Simulation summary

Q: What does r2SCAN give for Ti3Rh (Pm-3n, cubic)?
A: The ħω_p is 3.14 eV, the root-mean-square Fermi velocity is 2.52 ×10⁵ m/s, the ρ_0 × λ is 13.5 ×10⁻¹⁶ Ω m² and the current spin polarization is 6 %.

Q: What does r2SCAN give for BaNiScS3 (Cmcm)?
A: The ħω_p is 1.21 eV, the root-mean-square Fermi velocity is 2.36 ×10⁵ m/s, the ρ_0 × λ is 83.4 ×10⁻¹⁶ Ω m², the lowest free-carrier plasma energy is 0.09 eV, the ω_p,max is 2.08 eV and the resistivity × MFP along the best axis is 28.4 ×10⁻¹⁶ Ω m².

Q: What does r2SCAN give for CrNi (P4/mmm, tetragonal)?
A: The ħω_p is 4.12 eV, the root-mean-square Fermi velocity is 3.12 ×10⁵ m/s, the ρ_0 × λ is 9.73 ×10⁻¹⁶ Ω m², the lowest free-carrier plasma energy is 3.66 eV, the ω_p,max is 4.92 eV and the resistivity × MFP along the best axis is 6.74 ×10⁻¹⁶ Ω m².

Task: estimate the r2SCAN result for NiAuS2 (R-3m).
Answer: ħω_p 2.37 eV, root-mean-square Fermi velocity 3.06 ×10⁵ m/s, ρ_0 × λ 32.0 ×10⁻¹⁶ Ω m², lowest free-carrier plasma energy 1.03 eV, ω_p,max 2.81 eV and resistivity × MFP along the best axis 23.4 ×10⁻¹⁶ Ω m²

Task: estimate the r2SCAN result for Ti8GaSi2 (C2/m, monoclinic).
Answer: ħω_p 1.60 eV, root-mean-square Fermi velocity 1.69 ×10⁵ m/s, ρ_0 × λ 35.1 ×10⁻¹⁶ Ω m², lowest free-carrier plasma energy 1.20 eV, ω_p,max 1.85 eV and resistivity × MFP along the best axis 27.7 ×10⁻¹⁶ Ω m²

Task: estimate the r2SCAN result for LaMg5Ga3 (Cmcm).
Answer: ħω_p 3.38 eV, root-mean-square Fermi velocity 5.22 ×10⁵ m/s, ρ_0 × λ 24.1 ×10⁻¹⁶ Ω m², lowest free-carrier plasma energy 2.83 eV, ω_p,max 4.25 eV and resistivity × MFP along the best axis 16.2 ×10⁻¹⁶ Ω m²

Task: estimate the r2SCAN result for MnSbS2 (R-3m, rhombohedral).
Answer: ħω_p 5.09 eV, root-mean-square Fermi velocity 6.76 ×10⁵ m/s, ρ_0 × λ 14.5 ×10⁻¹⁶ Ω m², lowest free-carrier plasma energy 3.83 eV, ω_p,max 5.61 eV and resistivity × MFP along the best axis 12.6 ×10⁻¹⁶ Ω m²

Q: What does r2SCAN give for Sc5Ni4Ru (P4/mmm)?
A: The ħω_p is 5.20 eV, the root-mean-square Fermi velocity is 5.30 ×10⁵ m/s, the ρ_0 × λ is 10.2 ×10⁻¹⁶ Ω m², the lowest free-carrier plasma energy is 5.00 eV, the ω_p,max is 5.59 eV and the resistivity × MFP along the best axis is 9.22 ×10⁻¹⁶ Ω m².

Task: estimate the r2SCAN result for Ca2RuPtN (P4/mmm, tetragonal).
Answer: ħω_p 6.28 eV, root-mean-square Fermi velocity 8.34 ×10⁵ m/s, ρ_0 × λ 10.6 ×10⁻¹⁶ Ω m², lowest free-carrier plasma energy 5.89 eV, ω_p,max 7.00 eV and resistivity × MFP along the best axis 8.00 ×10⁻¹⁶ Ω m²

Task: estimate the r2SCAN result for Hf2MoRu (P4/mmm, tetragonal).
Answer: ħω_p 6.48 eV, root-mean-square Fermi velocity 5.54 ×10⁵ m/s, ρ_0 × λ 7.10 ×10⁻¹⁶ Ω m², lowest free-carrier plasma energy 6.16 eV, ω_p,max 7.07 eV and resistivity × MFP along the best axis 6.26 ×10⁻¹⁶ Ω m²

Task: estimate the r2SCAN result for Mg3Rh3Zn (Cmmm, orthorhombic).
Answer: ħω_p 4.84 eV, root-mean-square Fermi velocity 6.15 ×10⁵ m/s, ρ_0 × λ 13.5 ×10⁻¹⁶ Ω m², lowest free-carrier plasma energy 4.65 eV, ω_p,max 5.13 eV and resistivity × MFP along the best axis 12.0 ×10⁻¹⁶ Ω m²

Q: What does r2SCAN give for Sc2Mg (Cmcm)?
A: The ħω_p is 2.72 eV, the root-mean-square Fermi velocity is 2.81 ×10⁵ m/s, the ρ_0 × λ is 20.1 ×10⁻¹⁶ Ω m², the lowest free-carrier plasma energy is 1.80 eV, the ω_p,max is 3.18 eV and the resistivity × MFP along the best axis is 14.3 ×10⁻¹⁶ Ω m².

Task: estimate the r2SCAN result for Ti3Co2Ni (P4/mmm, tetragonal).
Answer: ħω_p 3.80 eV, root-mean-square Fermi velocity 2.78 ×10⁵ m/s, ρ_0 × λ 10.3 ×10⁻¹⁶ Ω m², lowest free-carrier plasma energy 1.87 eV, ω_p,max 4.46 eV and resistivity × MFP along the best axis 7.56 ×10⁻¹⁶ Ω m²

Task: estimate the r2SCAN result for Zr12TaIn3 (P4/mmm, tetragonal).
Answer: ħω_p 2.53 eV, root-mean-square Fermi velocity 2.53 ×10⁵ m/s, ρ_0 × λ 20.6 ×10⁻¹⁶ Ω m², lowest free-carrier plasma energy 2.30 eV, ω_p,max 2.63 eV and resistivity × MFP along the best axis 18.4 ×10⁻¹⁶ Ω m²

Q: What does r2SCAN give for Sr3Ni6Si2P4 (Immm, orthorhombic)?
A: The ħω_p is 3.58 eV, the root-mean-square Fermi velocity is 3.85 ×10⁵ m/s, the ρ_0 × λ is 15.4 ×10⁻¹⁶ Ω m², the lowest free-carrier plasma energy is 2.68 eV, the ω_p,max is 4.74 eV and the resistivity × MFP along the best axis is 8.99 ×10⁻¹⁶ Ω m².

Task: estimate the r2SCAN+rVV10 result for PuSn2I6 (C2/m, monoclinic).
Answer: ħω_p 0.31 eV, root-mean-square Fermi velocity 1.33 ×10⁵ m/s, ρ_0 × λ 890 ×10⁻¹⁶ Ω m², lowest free-carrier plasma energy 0.14 eV, ω_p,max 0.46 eV and resistivity × MFP along the best axis 404 ×10⁻¹⁶ Ω m²

Task: estimate the r2SCAN result for Cu3CrS4 (P-43m, cubic).
Answer: ħω_p 1.51 eV, root-mean-square Fermi velocity 2.42 ×10⁵ m/s, ρ_0 × λ 52.7 ×10⁻¹⁶ Ω m² and current spin polarization 100 %

Task: estimate the r2SCAN result for La2Ni3AuGa4 (P-4m2, tetragonal).
Answer: ħω_p 4.26 eV, root-mean-square Fermi velocity 4.17 ×10⁵ m/s, ρ_0 × λ 11.8 ×10⁻¹⁶ Ω m², lowest free-carrier plasma energy 3.17 eV, ω_p,max 4.72 eV and resistivity × MFP along the best axis 9.60 ×10⁻¹⁶ Ω m²

Q: What does r2SCAN give for ZrRuSi (Pnma, orthorhombic)?
A: The ħω_p is 2.27 eV, the root-mean-square Fermi velocity is 3.26 ×10⁵ m/s, the ρ_0 × λ is 32.3 ×10⁻¹⁶ Ω m², the lowest free-carrier plasma energy is 1.96 eV, the ω_p,max is 2.59 eV and the resistivity × MFP along the best axis is 24.2 ×10⁻¹⁶ Ω m².

Task: estimate the r2SCAN result for La6Ir3Sn (P21/m, monoclinic).
Answer: ħω_p 1.64 eV, root-mean-square Fermi velocity 2.10 ×10⁵ m/s, ρ_0 × λ 42.1 ×10⁻¹⁶ Ω m², lowest free-carrier plasma energy 1.37 eV, ω_p,max 1.79 eV and resistivity × MFP along the best axis 36.5 ×10⁻¹⁶ Ω m²

Task: estimate the r2SCAN result for Ca2Ni5Ga4 (Fmmm).
Answer: ħω_p 3.42 eV, root-mean-square Fermi velocity 4.04 ×10⁵ m/s, ρ_0 × λ 19.0 ×10⁻¹⁶ Ω m², lowest free-carrier plasma energy 2.33 eV, ω_p,max 4.72 eV and resistivity × MFP along the best axis 10.9 ×10⁻¹⁶ Ω m²

Q: What does r2SCAN give for ScCo6Ge4 (P-6m2)?
A: The ħω_p is 1.98 eV, the root-mean-square Fermi velocity is 1.84 ×10⁵ m/s, the ρ_0 × λ is 25.8 ×10⁻¹⁶ Ω m², the lowest free-carrier plasma energy is 1.39 eV, the ω_p,max is 2.80 eV and the resistivity × MFP along the best axis is 14.2 ×10⁻¹⁶ Ω m².

Task: estimate the r2SCAN+U result for Ni3Fe2V(PO4)6 (R3, rhombohedral).
Answer: ħω_p 0.50 eV, root-mean-square Fermi velocity 0.75 ×10⁵ m/s, ρ_0 × λ 160 ×10⁻¹⁶ Ω m², lowest free-carrier plasma energy 0.32 eV, ω_p,max 0.57 eV and resistivity × MFP along the best axis 129 ×10⁻¹⁶ Ω m²

Q: What does r2SCAN give for Ba2Au2Al6Ge3 (I4mm, tetragonal)?
A: The ħω_p is 3.05 eV, the root-mean-square Fermi velocity is 5.94 ×10⁵ m/s, the ρ_0 × λ is 34.0 ×10⁻¹⁶ Ω m², the lowest free-carrier plasma energy is 0.90 eV, the ω_p,max is 3.68 eV and the resistivity × MFP along the best axis is 23.8 ×10⁻¹⁶ Ω m².